Simulation summary

With DFT-r2SCAN, we obtain for ordered K0.5Li0.5 (#221) a volume of the conventional unit cell (2 atoms) of 94.08 Å³.

Calculations on Sc2PI3 (P4/mmm) with DFT-PBE yield a volume of the conventional unit cell (Z = 1) of 182.0 Å³.

Calculations on Hf3Sn2Se6Te4 (P3m1) with PBE+D3(BJ) yield a volume of the conventional unit cell of 404.3 Å³ and a number of formula units Z of 1.

Calculations on Ga2AlSb3 (#44) with PET-MAD-S 1.6 (machine-learned potential) yield a volume of the conventional unit cell (12 atoms) of 349.6 Å³.

Calculations on CdTe2 (#58) with r2SCAN+rVV10 yield a volume of the conventional unit cell of 190.4 Å³ and a number of atoms in the cell of 6.

With PET-MAD-S 1.6 (machine-learned potential), we obtain for WSe3 (tungsten triselenide) (#221) a volume of the conventional unit cell of 117.0 Å³ and a number of atoms in the cell of 4.

Calculations on Sr2Mg2HfScPt4 (#21) with DFT-PBEsol yield a volume of the conventional unit cell (Z = 2) of 439.0 Å³ and a volume per atom of 21.95 Å³.

With DFT-r2SCAN, we obtain for BaTe4O9 (C2/c) a volume of the conventional unit cell (112 atoms) of 1920 Å³.

Calculations on In2Ga4As3N3 (#8) with PET-OMat-S (machine-learned potential) yield a volume of the conventional unit cell of 446.1 Å³ and a number of atoms in the cell of 24.

Calculations on KNaZn2P2 (#164) with DFT-PBEsol yield a volume of the conventional unit cell of 129.8 Å³ and a number of formula units Z of 1.

With r2SCAN+rVV10, we obtain for Ba7SnBi2O2 (#139) a volume of the conventional unit cell of 837.4 Å³, a number of formula units Z of 2 and a volume per atom of 34.89 Å³.

Calculations on TiMoSe2Te2 (#12) with vdW-DF2 yield a volume of the conventional unit cell of 658.0 Å³ and a number of atoms in the cell of 24.

Calculations on alpha-manganese arsenide (#194) with DFT-r2SCAN yield a volume of the conventional unit cell of 69.44 Å³ and a number of atoms in the cell of 4.

Calculations on Mg2ZrO4 (P4122) with r2SCAN+U yield a volume of the conventional unit cell (28 atoms) of 334.0 Å³.

With DFT-r2SCAN, we obtain for KAu (potassium auride) (#225) a volume of the conventional unit cell (8 atoms) of 296.0 Å³.

Calculations on Co2B3 (P63/mmc) with PET-OMat-S (machine-learned potential) yield a volume of the conventional unit cell (10 atoms) of 80.07 Å³.

With PET-OMAD-S (machine-learned potential), we obtain for cadmium thiogallate (CdGa2S4) a volume of the conventional unit cell (14 atoms) of 310.8 Å³.

Calculations on wurtzite zinc(II) selenide with DFT-r2SCAN yield a volume of the conventional unit cell of 91.11 Å³ and a number of formula units Z of 2.

Calculations on CuAg3Au2 (#12) with DFT-r2SCAN yield a volume of the conventional unit cell (12 atoms) of 197.4 Å³.

With HSEsol, we obtain for Cs2TiI2Br4 (#139) a volume of the conventional unit cell (Z = 2) of 656.5 Å³.

Calculations on Sr7CuPd8F48 (#1) with DFT-r2SCAN yield a volume of the conventional unit cell (Z = 1) of 925.4 Å³ and a volume per atom of 14.46 Å³.

With DFT-r2SCAN, we obtain for WO3 (Pbcm) a volume of the conventional unit cell (16 atoms) of 223.4 Å³.

With BLYP, we obtain for NiSnC (#216) a volume of the conventional unit cell (Z = 4) of 189.7 Å³ and a volume per atom of 15.80 Å³.

With DFT-r2SCAN, we obtain for ThCr2B6 (#71) a volume of the conventional unit cell (18 atoms) of 169.7 Å³ and a volume per atom of 9.430 Å³.